DFT results

formula  space group  theory  result
RhIr3Ge4  No. 6  r2SCAN  volume of the unit cell (Z = 1) 124.2 Å³
MnNi7  No. 225  HSEsol  volume of the unit cell 346.9 Å³; number of atoms in the cell 32; volume per atom 10.84 Å³
LaAgZnIn  No. 216  PBEsol  volume of the unit cell (Z = 4) 349.1 Å³
Sr2ScSbO6  P21/c  r2SCAN  volume of the unit cell 260.6 Å³; number of atoms in the cell 20
Pd3Co  P63/mmc  EAM (force field)  volume of the unit cell 112.2 Å³; number of atoms in the cell 8
HfTaPd6  P4/mmm  r2SCAN  volume of the unit cell (Z = 1) 124.2 Å³
strontium boride (SrB6)  No. 221  PBEsol  volume of the unit cell 72.82 Å³; number of atoms in the cell 7
CaZn2AlSi  Imm2  LDA  volume of the unit cell (10 atoms) 170.2 Å³